Compound	Space group	System	Theory	Remark	Result
In5AgSeS7	R3m	-	TPSS	doubtful: it includes the strain energy of another functional's geometry	E_f -0.5 eV per atom
GeSi2As3	C2/m	-	r2SCAN+rVV10	-	vibrational free energy at 50 K 42 meV per atom; vibrational free energy at 100 K 39 meV per atom; vibrational free energy at 200 K 23 meV per atom; vibrational free energy at 298 K -2 meV per atom; vibrational free energy at 600 K -120 meV per atom; vibrational free energy at 1000 K -335 meV per atom
Gd2TeS2	P-3m1	-	r2SCAN+rVV10	-	V/N 27 Å³/atom
Fm-3m LaSb(100) on C2/c YNbO4(010)	-	-	r2SCAN+rVV10	-	shortest nearest-neighbor distance across the interface 2.42 angstrom; dipole-induced potential shift at the interface -0.01 eV
CaPdF5	Immm	-	r2SCAN	-	energy separation to the next valence band of the same spin 1.50 eV
Hf(0001) on top of Pd3Sn(111)	-	-	r2SCAN+rVV10	-	ideal work of separation 4.04 J m-2; shortest nearest-neighbor distance across the interface 2.58 angstrom; contact potential difference V_CPD -0.21 eV
TlY(BO3)2	R-3	-	r2SCAN	-	energy above the convex hull 13 meV per atom; energy of cohesion 6.09 eV per atom; D_calc 5.82 g cm⁻³; formation energy with SOC -2.516 eV per atom
LiBr(100) with a HgCdTe2(100) [zincblende (110)] overlayer	-	-	r2SCAN+rVV10 with HSE06 band edges	-	valence band offset ΔEv (positive if lower in LiBr) 1.74 eV; conduction band offset ΔEc (positive if lower in LiBr) -3.96 eV
molybdenum diphosphide (MoP2)	C2/m	-	r2SCAN	-	V/N 15 Å³/atom
TaIrPd2	Amm2	-	r2SCAN	-	Drude plasma energy ħΩ_p 2.72 eV; root-mean-square Fermi velocity 3.54 ×10⁵ m/s; product of resistivity and mean free path 29.1 ×10⁻¹⁶ Ω m²; lowest plasma frequency ωp 2.05 eV; maximum plasma energy ħω_p 3.05 eV; product of bulk resistivity and mean free path (ρ0λ) along the optimal axis 24.4 ×10⁻¹⁶ Ω m²
CdZnTe2	P-4m2	N on Te's site, in the growth that favours it most	r2SCAN+rVV10 with HSE06 band edges	-	formation energy (charge 0, Fermi level at VBM) 3.05 eV; formation energy (charge -1, Fermi level at VBM) 3.11 eV
triiron boride (Fe3B)	Cmcm	-	r2SCAN	-	Drude plasma energy ħΩ_p 4.95 eV; root-mean-square Fermi velocity 4.97 ×10⁵ m/s; product of resistivity and mean free path 11.5 ×10⁻¹⁶ Ω m²; lowest plasma frequency ωp 4.88 eV; maximum plasma energy ħω_p 5.06 eV; product of bulk resistivity and mean free path (ρ0λ) along the optimal axis 10.7 ×10⁻¹⁶ Ω m²